First-principles data

formula & symmetry & case & functional & remark & result \\
\hline
AgCu$_2$SnSe$_4$ & #121 & - & SCAN+rVV10 & - & density of states within about 0.2 eV of the Fermi level 0.562 states/eV per atom \\
Ni$_5$GaP & #123 & on the lattice of Pd5GaP & r2SCAN+rVV10 & - & density of states within about 0.2 eV of the Fermi level 0.331 states/eV per atom \\
BaVSSe$_2$ & #38 & spins ferromagnetic & DFT (PBEsol) & doubtful: the average over energy may be far from the value at the Fermi level itself, and can even change the other way & density of states within about 0.2 eV of the Fermi level 0.789 states/eV per atom \\
V2SiMoC4 & P3m1 & - & DFT (PBEsol) & - & density of states within about 0.2 eV of the Fermi level 0.524 states/eV per atom; shear modulus (Hill average) 59.38 GPa; Young's modulus (Hill average) 163.3 GPa; elastic constant C11 302.7 GPa; elastic constant C12 142.3 GPa; elastic constant C13 185.7 GPa \\
NbWV$_4$ & #216 & - & hybrid DFT (HSE06) & - & density of states within about 0.2 eV of the Fermi level 0.209 states/eV per atom; shear modulus (Hill average) 91.25 GPa; Young's modulus (Hill average) 243.2 GPa; elastic constant C11 361.6 GPa; elastic constant C12 181.6 GPa; elastic constant C44 92.12 GPa \\
TiPd$_2$Co & #123 & - & DFT (PBEsol) & - & density of states within about 0.2 eV of the Fermi level 0.665 states/eV per atom; mean Fermi velocity 2.445 10⁵ m/s; spin polarisation near the Fermi level -80.52 %; shear modulus (Hill average) 111.1 GPa; Young's modulus (Hill average) 283.1 GPa; elastic constant C11 308.3 GPa \\
Ag$_2$Sb & #225 & on the lattice of Rh2Sb & WC & - & density of states within about 0.2 eV of the Fermi level 0.297 states/eV per atom; mean Fermi velocity 11.35 10⁵ m/s \\
KNi$_2$Se$_2$ & #139 & - & DFT (r2SCAN) & - & density of states within about 0.2 eV of the Fermi level 1.117 states/eV per atom \\
NbPd$_3$ & #194 & - & r2SCAN+SOC & - & density of states within about 0.2 eV of the Fermi level 0.530 states/eV per atom \\
ordered Cd$_{0.5}$Mg$_{0.5}$Se & #123 & on the lattice of CdMgS2 & MS2 & - & density of states within about 0.2 eV of the Fermi level 0.090 states/eV per atom \\
Sr2NiCu3Si2 & P3m1 & (11-20) surface, 8.1 Å film & WC & - & density of states within about 0.2 eV of the Fermi level 0.489 states/eV per atom \\
TaWCo6 & Pmm2 & +2% biaxial strain in the (001) plane & DFT (r2SCAN) & - & density of states within about 0.2 eV of the Fermi level 0.829 states/eV per atom; spin polarisation near the Fermi level -32.93 %; largest spin moment on one atom 1.234 μB \\
MoRh & P4/mmm & -0.8% biaxial strain in the (001) plane & hybrid DFT (HSE06) & - & density of states within about 0.2 eV of the Fermi level 0.407 states/eV per atom; mean Fermi velocity 8.965 10⁵ m/s \\
SrRhNiBiSb & P4/nmm & +6.75% shear strain between [100] and [001] & DFT (PBEsol) & - & density of states within about 0.2 eV of the Fermi level 0.664 states/eV per atom; shear stress 2.101 GPa \\
Pd$_2$AuCu$_2$(001) & #12 & 12.9 Å film & DFT (PBEsol) & doubtful & density of states within about 0.2 eV of the Fermi level 0.378 states/eV per atom \\
Bi$_2$RuAlO$_6$ & #148 & +1% biaxial strain in the (0001) plane & DFT (PBEsol) & - & density of states within about 0.2 eV of the Fermi level 0.445 states/eV per atom; spin polarisation near the Fermi level -87.50 %; largest spin moment on one atom 0.724 μB; energy relative to the unstrained cell 2.612 meV/atom; mean in-plane stress, positive in tension 3.865 GPa \\
YSc2Ni3 & P4/mmm & - & r2SCAN+rVV10 & - & density of states within about 0.2 eV of the Fermi level 0.646 states/eV per atom \\
Ba$_2$IrO$_4$ & #139 & -1% biaxial strain in the (001) plane & hybrid DFT (HSE06) & - & density of states within about 0.2 eV of the Fermi level 0.384 states/eV per atom; energy relative to the unstrained cell 3.190 meV/atom; mean in-plane stress, positive in tension -3.411 GPa \\
CrMnAl$_2$(110) & #99 & 10.2 Å film & DFT (r2SCAN) & - & density of states within about 0.2 eV of the Fermi level 0.624 states/eV per atom \\
Sc2MnAuC & P4/mmm & at 4 GPa & DFT-LDA & not the ground state & density of states within about 0.2 eV of the Fermi level 0.900 states/eV per atom; spin polarisation near the Fermi level -44.00 %; largest spin moment on one atom 1.802 μB \\
TiPt$_2$ & #139 & on the lattice of HfPt2 & hybrid DFT (HSE06) & - & density of states within about 0.2 eV of the Fermi level 0.391 states/eV per atom; mean Fermi velocity 3.870 10⁵ m/s \\
Zr2GePTe2 & P-4m2 & - & rev-vdW-DF2 & - & density of states within about 0.2 eV of the Fermi level 0.267 states/eV per atom \\
Zr2Mo & C2/m & on the lattice of Ti2Mo & DFT (r2SCAN) & - & density of states within about 0.2 eV of the Fermi level 1.077 states/eV per atom; mean Fermi velocity 4.616 10⁵ m/s; Drude plasma energy (mean over directions) 7.180 eV; resistivity times mean free path, ρλ (mean over directions) 5.666 10⁻¹⁶ Ω m² \\
Cu$_2$ZnAl$_2$(100) & #59 & 8.1 Å film & r2SCAN+rVV10 & - & density of states within about 0.2 eV of the Fermi level 0.333 states/eV per atom \\